Q: What does r2SCAN with spin–orbit coupling give for HfBr4 [P2/c]?
A: The energy separation of the spin-split valence bands is 0.00 meV, the spin-splitting parameter α of the valence band is 0.00 eV Å, the conduction-band spin splitting is 0.00 meV and the conduction band spin splitting parameter αc is 0.00 eV Å.